{"compound": "YC", "space_group": "R-3m", "method": "r2SCAN", "conventional cell volume (hexagonal axes, 12 atoms) [Å³]": 200.4}
{"compound": "MnFe3Nb8O24", "space_group": "P2", "method": "r2SCAN+U", "conventional cell volume [Å³]": 418.3, "number of formula units Z": 1}
{"compound": "LiCuHBr", "space_group": "P3m1", "method": "PBEsol", "conventional cell volume (Z = 1) [Å³]": 57.76}
{"compound": "ordered HgS0.5Se0.5", "space_group": "P3m1", "method": "PBEsol", "conventional cell volume (4 atoms) [Å³]": 109.0}
{"compound": "CrGeSeTe", "space_group": "R3m", "method": "PBE", "conventional cell volume (hexagonal axes) [Å³]": 278.2, "number of atoms in the cell": 12}
{"compound": "Th3P2N2", "space_group": "R-3m", "method": "r2SCAN", "conventional cell volume (hexagonal axes, 21 atoms) [Å³]": 463.3}
{"compound": "In2Al3As4P", "space_group": "Imm2", "method": "PBEsol", "conventional cell volume [Å³]": 484.8, "number of formula units Z": 2, "volume per atom [Å³]": 24.24}
{"compound": "BiCu2SbS4", "space_group": "Cm", "method": "r2SCAN+D4", "conventional cell volume (16 atoms) [Å³]": 340.6}
{"compound": "MnCrF5", "space_group": "C2/c", "method": "r2SCAN+U", "conventional cell volume (Z = 4) [Å³]": 362.0, "volume per atom [Å³]": 12.93}
{"compound": "Sr2Ag2ZrSe3S2", "space_group": "C2/m", "method": "r2SCAN", "conventional cell volume (Z = 2) [Å³]": 488.1, "volume per atom [Å³]": 24.40}
{"compound": "Pb5SeTe4", "space_group": "C2/m", "method": "PBEsol", "conventional cell volume [Å³]": 647.0, "number of formula units Z": 2}
{"compound": "bixbyite In2O3", "method": "HSE06", "conventional cell volume (80 atoms) [Å³]": 1042}
{"compound": "Gd5Si3", "space_group": "P63/mcm", "method": "r2SCAN+D3", "conventional cell volume [Å³]": 401.0, "number of atoms in the cell": 16}
{"compound": "Th5CdAs2Se2", "space_group": "R-3m", "method": "r2SCAN+rVV10", "conventional cell volume (hexagonal axes) [Å³]": 823.5, "number of formula units Z": 3, "volume per atom [Å³]": 27.45}
{"compound": "bcc Sb", "method": "r2SCAN", "conventional cell volume [Å³]": 53.61, "number of atoms in the cell": 2, "volume per atom [Å³]": 26.81}
{"compound": "CdTe3", "space_group": "Cc", "method": "r2SCAN+rVV10", "conventional cell volume [Å³]": 516.8, "number of formula units Z": 4}
{"compound": "KZnSb", "space_group": "P-6m2", "method": "r2SCAN+SOC", "conventional cell volume [Å³]": 94.53, "number of atoms in the cell": 3}
{"compound": "AgLaO2", "space_group": "R-3m", "method": "r2SCAN+D3(BJ)", "conventional cell volume (hexagonal axes) [Å³]": 230.1, "number of formula units Z": 3}
{"compound": "Pb2Sn4BeCdTe8", "space_group": "Fmmm", "method": "PBEsol", "conventional cell volume [Å³]": 1897, "number of atoms in the cell": 64, "volume per atom [Å³]": 29.64}
{"compound": "CsRbNa2S2", "space_group": "P4mm", "method": "PBEsol", "conventional cell volume [Å³]": 170.3, "number of formula units Z": 1}
{"compound": "PdTe2", "space_group": "Pa-3", "method": "optB88-vdW", "conventional cell volume (Z = 4) [Å³]": 311.6}
{"compound": "SrLa2Pd", "space_group": "Cmcm", "method": "r2SCAN", "conventional cell volume [Å³]": 561.8, "number of atoms in the cell": 16}
{"compound": "Sc4SbTe4", "space_group": "C2/m", "method": "r2SCAN", "conventional cell volume [Å³]": 504.4, "number of atoms in the cell": 18}
{"compound": "SiGe3N4", "space_group": "Pm", "method": "r2SCAN+D3(BJ)", "conventional cell volume [Å³]": 110.6, "number of formula units Z": 1}
{"compound": "HgCd3Se2Te2", "space_group": "P3m1", "method": "PET-MAD-S 1.6+D3(BJ) (machine-learned potential)", "conventional cell volume [Å³]": 251.7, "number of atoms in the cell": 8}
{"compound": "SrCu2B2O6", "space_group": "I4/mcm", "method": "PBE", "remark": "not the ground state", "conventional cell volume [Å³]": 570.7, "number of atoms in the cell": 44}
{"compound": "HfS2", "space_group": "R-3m", "method": "rVV10", "conventional cell volume (hexagonal axes) [Å³]": 413.5, "number of formula units Z": 6}
{"compound": "Au2CuAg3In8", "space_group": "P1", "method": "r2SCAN", "conventional cell volume [Å³]": 305.9, "number of formula units Z": 1}
{"compound": "BaSF", "space_group": "C2/m", "method": "r2SCAN", "conventional cell volume (Z = 4) [Å³]": 273.7}
{"compound": "SiSn", "space_group": "P63mc", "method": "PBEsol", "conventional cell volume [Å³]": 215.3, "number of formula units Z": 4}
{"compound": "PdNiP", "space_group": "P-62m", "method": "PET-OMat-S (machine-learned potential)", "conventional cell volume (9 atoms) [Å³]": 114.2}
{"compound": "Ag5SbO4Se", "space_group": "P4/nmm", "method": "SevenNet-l3i5 (machine-learned potential)", "conventional cell volume [Å³]": 404.3, "number of atoms in the cell": 22}